Hf₂Ti₂In (Pmmm) was studied in GGA-PBEsol, where its unit cell volume equals 195.2 Å³ and its number of formula units Z equals 2. Within LDA, Ni₂AgPb (P4/mmm) is found to have a unit-cell volume (4 atoms) of 57.66 Å³ and a volume per atom of 14.42 Å³. C₈H (P3̄m1) was studied in r2SCAN+rVV10, where its cell volume V (Z = 2) equals 104.4 Å³. TaZr2W3C3 (P3m1) was studied in GGA-PBEsol, where its volume of the unit cell equals 123.3 Å³ and its number of atoms in the cell equals 9.